DFT results

KSr$_{3}$PtO$_{6}$ (R-3c) was studied in r2SCAN, where its unit cell volume (hexagonal axes) equals 980.1 Å³ and its number of atoms in the cell equals 66.

Within r2SCAN, CdZn$_{4}$S$_{3}$Te$_{2}$ (Imm2) is found to have a unit cell volume of 481.2 Å³, a number of atoms in the cell of 20 and a volume per atom of 24.06 Å³.

Within r²SCAN+rVV10, TaNb$_{2}$Pb (P4/nmm) is found to have a unit cell volume of 166.1 Å³ and a number of formula units Z of 2.

RuPN (Cm) was studied in PET-OMat-S (machine-learned potential), where its unit cell volume (24 atoms) equals 280.5 Å³.

B2Ti2Zn (Cmmm) was studied in PBE, where its unit cell volume (Z = 2) equals 112.8 Å³.

Within PBEsol, Al$_{2}$AsSb (P-4m2) is found to have a unit cell volume of 104.0 Å³ and a number of formula units Z of 1.

Li$_{3}$TbBi$_{2}$ (P-3m1) was studied in PBEsol, where its unit cell volume (Z = 1) equals 133.4 Å³.

Within r²SCAN+rVV10, CaSi$_{2}$O$_{5}$ (P-1) is found to have a unit cell volume of 326.1 Å³ and a number of atoms in the cell of 32.